Calculated properties

Al₂O₆PbZr (R32, rhombohedral); HSE06; volume of the unit cell (hexagonal axes): 312.4 Å³; number of atoms in the cell: 30
CNbTlZr (P-3m1, trigonal); r2SCAN; volume of the unit cell: 138.3 Å³; number of formula units Z: 2; volume per atom: 17.29 Å³
InAl3Te4 (P63mc); r2SCAN+D3(BJ); volume of the unit cell: 517.4 Å³; number of atoms in the cell: 16
HfTiGe4 (Amm2); PBEsol; volume of the unit cell: 199.5 Å³; number of atoms in the cell: 12; volume per atom: 16.62 Å³